Computed values

We ran r2SCAN meta-GGA on orthorhombic Ca<sub>2</sub>In<sub>5</sub>Sn in Pbam (remark: metallic, and in good metals electrons carry most of the heat) and found that its bulk modulus divided by modulus of rigidity is 2.07, its compressional wave velocity is 3.40 km/s, its v<sub>t</sub> is 1.84 km/s, its average sound velocity is 2.05 km/s, its θ<sub>D</sub> is 207 K and its glass limit of κ<sub>lat</sub> is 0.45 W/m·K.
When monoclinic CsRbK<sub>2</sub>Sb<sub>2</sub>O<sub>5</sub> in Cm is calculated with r²SCAN shifted to the HSE06 gap, the principal refractive index at 589 nm (18° from a) is 1.78, the n (λ = 589 nm, E at 27° to c) is 1.86 and the n<sub>b</sub>(589 nm) is 1.86.
When a (11-20) slab of rhombohedral NiCu<sub>3</sub>Al<sub>3</sub> in R3m (6.7 Å film) is calculated with DFT (PBEsol), the surface energy is 1.5 J/m^2.
When a native bromine interstitial (Br<sub>i</sub>) in β-zirconium nitride bromide is calculated with r²SCAN+rVV10 with HSE06 band edges, the zero-phonon line (ZPL) for hole capture at q = -1 is 1.47 eV, the reorganisation energy λ for hole capture by a centre of charge -1 is 0.38 eV, the mean phonon energy of the q → q + 1 hole-capture transition with q = -1 is 21 meV, the lower bound to the Huang-Rhys S factor for hole capture at a centre in charge state -1 is 17.8, the classical NMP hole-capture barrier (initial charge state -1) is 0.78 eV and the emission peak energy for radiative hole capture in charge state -1 is 1.09 eV.
When TaVGe in P-62m is calculated with r2SCAN meta-GGA, the saturation magnetization is 0.32 T and the DOS spin polarization at E<sub>F</sub> is -40 %.
When orthorhombic Ni<sub>5</sub>ZnAl<sub>6</sub> in Cmmm is calculated with r2SCAN meta-GGA, the unscreened Drude plasma energy is 6.10 eV, the minimum Drude plasma frequency over polarization directions is 5.75 eV, the lowest plasmon energy is 17.52 eV, the solar energy absorption of an opaque layer is 39 %, the luminous transmittance of a 10 nm thick film is 23 % and the width of the hyperbolic frequency range is 0.00 eV.
We ran r²SCAN+rVV10 with HSE06 band edges on a selenium-on-tin antisite defect (SeSn) in alpha-stannous selenide in Pnma (remark: further charges may be stable) and found that its zero-phonon line (ZPL) for hole capture at q = -2 is 0.56 eV, its reorganisation energy λ for hole capture by a centre of charge -2 is 0.12 eV, its emission peak energy for radiative hole capture in charge state -2 is 0.44 eV and its PL band width W(300 K) for hole capture by the -2 state is 0.18 eV.
We ran r²SCAN+U on V5P6O24Te in P1 and found that its magnetization M is 0.1 Bohr magnetons per atom.
When hexagonal Hf<sub>2</sub>VB<sub>6</sub> in P6/mmm is calculated with WC, the calculated band gap is 0.0 eV.
We ran r2SCAN meta-GGA on rhombohedral Mg<sub>4</sub>SnGe in R-3m and found that its Mg-projected mean phonon frequency is 207 1/cm, its Sn-projected mean phonon frequency is 113 1/cm and its Ge-projected mean phonon frequency is 136 1/cm.
When monoclinic Y<sub>6</sub>Ge<sub>3</sub>TeSe<sub>2</sub> in C2/m is calculated with r²SCAN+rVV10, the imaginary part of the interband dielectric function at 0.5 eV is 12, the imaginary part of the interband dielectric function at 0.75 eV is 11, the imaginary part of the interband dielectric function at 1 eV is 13, the imaginary part of the interband dielectric function at 1.25 eV is 13, the imaginary part of the interband dielectric function at 1.5 eV is 13 and the imaginary part of the interband dielectric function at 2 eV is 10.
We ran r²SCAN+SOC on Cd2TeSe in I-42d (remark: The undoped crystal's own electrons and holes change the coefficient by 10 μV/K or more up to 10¹⁸ per cm³ at 900 K, and the second set's often at heavier doping and lower temperature too. Those values hang on the gap, and on giving electrons and holes the same relaxation time. r2SCAN usually makes a gap too narrow. HSE06 gives these bands a gap of 1.27 eV) and found that its 600 K intrinsic carrier concentration is 1.9e+15 cm⁻³ and its 900 K intrinsic carrier concentration is 7.2e+16 cm⁻³.
We ran r²SCAN shifted to the HSE06 gap on monoclinic Rb<sub>3</sub>NpF<sub>6</sub> in P2<sub>1</sub>/c and found that its calculated blueshift of the absorption onset from the bandgap is 2.08 eV, its energy at which direct absorption first reaches 10 per micrometre is 4.81 eV, its absorption coefficient at 589 nm from direct transitions is 0.00 per μm and its photovoltaic efficiency limit of a 0.5 μm film from direct optical transitions is 1.3 %.
We ran r²SCAN+rVV10 on triclinic GaPTeSe<sub>3</sub> in P1 and found that its ΔE(VB1–VB2) is 0.67 eV.
We ran r²SCAN+rVV10 on a-Ca–O–Al–Si–Mg (13.1 at.% Ca, 59.5 at.% O, 12.6 at.% Al, 12.6 at.% Si and 2.2 at.% Mg) (remark: a learned potential made the glass) and found that its harmonic lattice specific heat C<sub>V</sub> at 500 K is 0.939 kJ/(kg K) and its harmonic lattice specific heat C<sub>V</sub> at 600 K is 0.985 kJ/(kg K).
We ran r²SCAN+D4 on orthorhombic GeSbSe in Pnna and found that its shear modulus μ is 11 GPa and its Young modulus is 29 GPa.
When orthorhombic Cs<sub>2</sub>CdTe<sub>2</sub> in Ibam is calculated with r²SCAN+rVV10 (remark: without LO-TO splitting), the top zone-centre optical mode is 156 1/cm.
When K2Nd(NO3)5·2H2O in Fdd2 is calculated with r2SCAN meta-GGA, the C<sub>44</sub> is 9.6 GPa, the C<sub>55</sub> is 6.8 GPa and the C<sub>66</sub> is 12.2 GPa.
We ran r²SCAN+rVV10 with HSE06 band edges on I4/mmm Ba2PbO4(001) on I23 Bi12SiO20(100) and found that its valence band lineup (Ba<sub>2</sub>PbO<sub>4</sub> measured from Bi<sub>12</sub>SiO<sub>20</sub>) is -0.313 eV and its conduction band lineup (Ba<sub>2</sub>PbO<sub>4</sub> measured from Bi<sub>12</sub>SiO<sub>20</sub>) is -1.27 eV.
We ran r²SCAN+U on tetragonal Rb<sub>2</sub>CoF<sub>4</sub> in I4/mmm and found that its atomic volume is 17 Å^3/atom.
We ran r²SCAN+rVV10 on SrAg2MgCl6 in R3 and found that its mean Bader atomic volume of silver is 20.3 Å³, its mean Bader atomic volume of strontium is 18.5 Å³, its mean Bader atomic volume of magnesium is 5.6 Å³ and its mean Bader atomic volume of chlorine is 30.0 Å³.
When Ta4CuAg2 in Cmmm is calculated with HSE06 hybrid DFT, the near-Fermi-level density of states (DOS, window half-width ≈ 0.2 eV) is 0.587 states/eV per atom, the Voigt–Reuss–Hill shear modulus is 75.91 GPa, the Young's modulus (Voigt–Reuss–Hill average) is 200.3 GPa, the Hill-averaged Poisson ratio is 0.319, the v<sub>L</sub> (polycrystal) is 4.497 km/s and the transverse elastic wave velocity in the polycrystal is 2.317 km/s.
We ran r2SCAN meta-GGA on tetragonal Li<sub>2</sub>TaNbOs<sub>2</sub>Si<sub>2</sub> in P-4m2 and found that its atomic volume is 14 Å^3/atom.
We ran r2SCAN meta-GGA on NaCd2PuO6 in R3 and found that its m<sub>e</sub>* (∥ ab) is 3.1 m_0.
We ran r2SCAN meta-GGA on orthorhombic Sr<sub>3</sub>H<sub>5</sub>F in Cmcm and found that its E<sub>f</sub> is -1.2 eV/atom.
We ran r2SCAN meta-GGA on Hf2NbPd in P4/mmm and found that its number of 5d electrons per hafnium atom in filled states is 2.9, its band center ε_5d − E<sub>F</sub> of occupied Hf states is -1.96 eV, its number of 4d electrons per niobium atom in filled states is 4.4, its band center ε_4d − E<sub>F</sub> of occupied Nb states is -1.50 eV, its number of 4d electrons per palladium atom in filled states is 9.2 and its band center ε_4d − E<sub>F</sub> of occupied Pd states is -3.96 eV.
When monoclinic Ca<sub>4</sub>Mg<sub>3</sub>Ir<sub>2</sub> in C2/m is calculated with r2SCAN meta-GGA, the shortest Mg–Ir bond length is 2.68 Å and the shortest Ca–Ir bond length is 2.92 Å.
When a sheet of TaWReS6 in Cm (1 layer) is calculated with SevenNet-0+D3(BJ) (machine-learned potential), the E<sub>f</sub> is -0.8 eV/atom.
When monoclinic NaBiSiS<sub>4</sub> in P2<sub>1</sub>/c is calculated with r2SCAN meta-GGA, the atomic volume is 24 Å^3/atom.
When monoclinic PbCo<sub>3</sub>(P<sub>2</sub>O<sub>7</sub>)<sub>2</sub> in P2<sub>1</sub>/c is calculated with HSE06 hybrid DFT, the highest Co on-site moment magnitude within atom-centered spheres is 2.66 Bohr magnetons.
We ran r2SCAN meta-GGA on BaZnCr2O8 in R-3 (at 600 K) and found that its frequency at which the normalised accumulated lattice thermal conductivity reaches 50% is 49 1/cm and its frequency at which the normalised accumulated lattice thermal conductivity reaches 90% is 187 1/cm.
When cubic NiCo<sub>2</sub>S<sub>4</sub> (nickel cobalt sulphide) in Fd-3m is calculated with r2SCAN meta-GGA, the S-site field-gradient asymmetry parameter is 0.00, the abs(C<sub>Q</sub>) for S is 0.611 MHz and the highest S NQR frequency is 0.306 MHz.